Calculated properties

La2Cu4AlSn3 in C222, indium substituting for tin (4-fold site), site fraction 1/9 by r2SCAN => D(E) averaged from about 0.4 eV below to about 0.4 eV above E_F 0.384 states/eV per atom
Mo2C in P-3m1 by r2SCAN => D(E) averaged from about 0.4 eV below to about 0.4 eV above E_F 0.529 states/eV per atom
GaB5N3P3 in Cm by HSE06 => D(E) averaged from about 0.4 eV below to about 0.4 eV above E_F 0.116 states/eV per atom
Ba4Sb3 in I-43d by r2SCAN => D(E) averaged from about 0.4 eV below to about 0.4 eV above E_F 0.957 states/eV per atom
Ti4V4C3N in I4mm by LDA => D(E) averaged from about 0.4 eV below to about 0.4 eV above E_F 0.727 states/eV per atom
Ti2MoRu4Ag in P4/mmm by BLYP => D(E) averaged from about 0.4 eV below to about 0.4 eV above E_F 0.681 states/eV per atom
Pd12InSn2 in I4/m by WC => D(E) averaged from about 0.4 eV below to about 0.4 eV above E_F 0.616 states/eV per atom
Ta5Ti in P-6m2 by r2SCAN => D(E) averaged from about 0.4 eV below to about 0.4 eV above E_F 1.059 states/eV per atom
Ge3Si2C in P3m1, +1.5% uniaxial strain along [0001] by PBEsol => D(E) averaged from about 0.4 eV below to about 0.4 eV above E_F 0.173 states/eV per atom, E_strain 2.596 meV atom⁻¹, uniaxial stress (tension positive) 3.103 GPa
Ba2TiNbO6 in P4/mmm by AM05 => D(E) averaged from about 0.4 eV below to about 0.4 eV above E_F 0.205 states/eV per atom
TiPdSi in P-6m2 by LDA => D(E) averaged from about 0.4 eV below to about 0.4 eV above E_F 0.611 states/eV per atom
Fe3CoNi12 in Amm2 by r2SCAN => D(E) averaged from about 0.4 eV below to about 0.4 eV above E_F 0.741 states/eV per atom, spin polarisation near the Fermi level -64.16 %, largest on-site spin moment 3.187 μ_B, mixing energy relative to CoNi3 and FeNi3 in the I4/mmm structure -0.077 meV atom⁻¹
CaAg2In2 in Fmmm, Sc substituting for Ca, 1 in 6 by SOGGA11 => D(E) averaged from about 0.4 eV below to about 0.4 eV above E_F 0.435 states/eV per atom
Y6Zn5Sn in Immm, scandium substituting for yttrium (next to 1 Sn, 6 Y and 7 Zn), x_Sc = 16.7% by HSE06 => D(E) averaged from about 0.4 eV below to about 0.4 eV above E_F 0.531 states/eV per atom
PbSi5Ge6 in P3m1, pressurized to 1.5 GPa by HSE06 => D(E) averaged from about 0.4 eV below to about 0.4 eV above E_F 0.112 states/eV per atom
UBiTe in P4/nmm by PBEsol => D(E) averaged from about 0.4 eV below to about 0.4 eV above E_F 2.213 states/eV per atom, spin polarisation near the Fermi level 87.13 %, largest on-site spin moment 2.429 μ_B
CaV2Ga4 in I4/mmm, neutral V-on-Ca antisite, 28-atom cell by PBEsol => D(E) averaged from about 0.4 eV below to about 0.4 eV above E_F 0.645 states/eV per atom, total spin magnetic moment of the cell 0.021 μ_B, largest on-site spin moment 1.492 μ_B
ScNi4Cu in F-43m, neutral Ni vacancy, 24-atom cell by PBEsol => D(E) averaged from about 0.4 eV below to about 0.4 eV above E_F 0.999 states/eV per atom, spin polarisation near the Fermi level -12.56 %, total spin magnetic moment of the cell 2.437 μ_B, largest on-site spin moment 0.222 μ_B
Ti2CrZn in P4/mmm by OFR2 => D(E) averaged from about 0.4 eV below to about 0.4 eV above E_F 1.031 states/eV per atom
Ti9In3O2 in P-3m1, neutral O vacancy, 28-atom cell by HSE06 => D(E) averaged from about 0.4 eV below to about 0.4 eV above E_F 0.632 states/eV per atom
YRh4Si6 in I-42m by HSE12s => D(E) averaged from about 0.4 eV below to about 0.4 eV above E_F 0.240 states/eV per atom
Mo3Ge2Sn in P3m1 by mBEEF => D(E) averaged from about 0.4 eV below to about 0.4 eV above E_F 0.574 states/eV per atom, spin polarisation near the Fermi level -2.47 %, largest on-site spin moment 2.721 μ_B
Nb2PtAl3 in R-3m by AM05 => D(E) averaged from about 0.4 eV below to about 0.4 eV above E_F 0.525 states/eV per atom
VB2 in P-3m1 by LDA => D(E) averaged from about 0.4 eV below to about 0.4 eV above E_F 0.411 states/eV per atom
InSnSe3 in P-1, neutral Sn interstitial, 30-atom cell by HSE06 (remark: doubtful: the average over energy may be far from the value at the Fermi level itself, and can even change the other way) => D(E) averaged from about 0.4 eV below to about 0.4 eV above E_F 0.147 states/eV per atom
1T-PdSe2 in P-3m1 by r2SCAN => D(E) averaged from about 0.4 eV below to about 0.4 eV above E_F 0.360 states/eV per atom, max. Γ phonon freq. (computed cell) 231.1 cm⁻¹
ordered LaGa0.5Al3.5 in P4mm, neutral gallium self-interstitial, 30-atom supercell by LDA => D(E) averaged from about 0.4 eV below to about 0.4 eV above E_F 0.470 states/eV per atom
NbMo3S7Se in Cm by GFN1-xTB (tight binding) => D(E) averaged from about 0.4 eV below to about 0.4 eV above E_F 0.403 states/eV per atom
Y2MnPt3Si4 in P-4m2, Mg substituting for Mn, 1 in 4 by r2SCAN+rVV10 => D(E) averaged from about 0.4 eV below to about 0.4 eV above E_F 0.352 states/eV per atom, spin polarisation near the Fermi level 2.48 %, total spin magnetic moment of the cell 10.64 μ_B, largest on-site spin moment 3.581 μ_B
BaPd2Al9 in P6/mmm by OFR2 => D(E) averaged from about 0.4 eV below to about 0.4 eV above E_F 0.352 states/eV per atom
Ta6MoC7 in C2/m, hafnium substituting for tantalum (site 1 of 3), site fraction 1/18 by r2SCAN+SOC => D(E) averaged from about 0.4 eV below to about 0.4 eV above E_F 0.321 states/eV per atom
CrTi3C2N2 in P4mm, neutral vacancy on the chromium sublattice, 32-atom supercell by HSE06 => D(E) averaged from about 0.4 eV below to about 0.4 eV above E_F 0.090 states/eV per atom, spin polarisation near the Fermi level -27.66 %, total spin magnetic moment of the cell 2.636 μ_B, largest on-site spin moment 2.432 μ_B